DFT results

Ag<sub>2</sub>Zn<sub>3</sub>Al<sub>7</sub> [P2/m] | r2SCAN | elastic constant (C44) 43.2 GPa | elastic constant (C55) 17.1 GPa | elastic constant (C66) 28.6 GPa | elastic constant (C15) 1.2 GPa | elastic constant (C25) 11.8 GPa | elastic constant (C35) 8.6 GPa
HfCoZn [Cmcm], uniaxial strain ε = +0.75% along [100] | PBEsol | lowest optical phonon at the zone centre (negative if imaginary) 118.9 cm⁻¹